DFT results

- RbCu₄Se₃ (P4/mmm, tetragonal), Vac_Rb (q = 0) center, rubidium-rich environment: DFT (r2SCAN) formation energy E_f 2.42 eV
- LiCaP3O9 (P-1), neutral Ca vacancy, Ca-rich: DFT (r2SCAN) formation energy E_f 12.90 eV
- V₂Ru₃Zn (P4/mmm, tetragonal), Va_Zn (q = 0) center, zinc-rich environment: DFT (r2SCAN) formation energy E_f 2.20 eV
- CuGa₂Te₄ (I4̄2m, tetragonal), Hᵢ (q = 0) center, 35-atom supercell, elemental reference states: hybrid DFT (HSE06) (remark: doubtful: it includes the strain energy of another functional's geometry) formation energy E_f 0.26 eV
- Ba₂AuTe₂F₂ (P4̄m2, tetragonal), Vac_F (q = 0) center (site 1 of 2), 28-atom supercell, elemental reference states: DFT (LDA) (remark: doubtful: it includes the strain energy of another functional's geometry) formation energy E_f 4.86 eV
- Hf₅S₂Se₆Te₂ (P3m1, trigonal), Vac_Te (q = 0) center (site 2 of 2), 45-atom supercell, elemental reference states: r2SCAN+D3(BJ) formation energy E_f 2.99 eV
- TiMo₅PtAl (Pmm2, orthorhombic), Pt_Ti (q = 0) center, 32-atom supercell, elemental reference states: r2SCAN+D3(BJ)-ATM formation energy E_f 0.26 eV
- Li₇BiSe₂ (Immm, orthorhombic), Vac_Se (q = 0) center, selenium-rich environment: DFT (r2SCAN) formation energy E_f 4.71 eV
- Sb₃Se₂ (R3̄m, rhombohedral), Vac_Sb (q = 0) center (3-fold site), 35-atom simulation cell, Sb-rich chemical potentials: r2SCAN+D3(BJ) formation energy E_f 0.67 eV
- ordered MgTe₀.₈S₀.₂ (I4̄m2, tetragonal), Vac_Te (q = 0) center, 4f site (0, 0.5, 0.05), under Te-rich conditions: r2SCAN+rVV10 formation energy E_f 3.85 eV
- Zr₈Ge₂C₃N₃ (P3̄m1, trigonal), C_N (q = 0) center (site 1 of 2), 48-atom supercell, elemental reference states: DFT-PBEsol formation energy E_f 1.67 eV
- WPt₅ (Cmmm, orthorhombic), Vac_Pt (q = 0) center (site 1 of 3), 36-atom simulation cell, Pt-rich chemical potentials: PET-OMat-S (machine-learned potential) formation energy E_f 1.07 eV
- HfFe₄Pt (F4̄3m, cubic), Vac_Pt (q = 0) center, 24-atom supercell, elemental reference states: SevenNet-l3i5 (machine-learned potential) formation energy E_f 2.72 eV
- Sc₆Sb₅Se (C2/m, monoclinic), Oᵢ (q = 0) center, 36-atom supercell, elemental reference states: DFT-PBEsol formation energy E_f -2.55 eV
- Pd₁₂GaSb₃ (P4/mmm, tetragonal), Pd_Sb (q = 0) center (site 2 of 2), 32-atom supercell, elemental reference states: r2SCAN+rVV10 (remark: doubtful: it includes the strain energy of another functional's geometry) formation energy E_f 1.14 eV
- BaAuSn3 (I4mm), neutral Au vacancy, Au-rich: DFT (r2SCAN) formation energy E_f 1.16 eV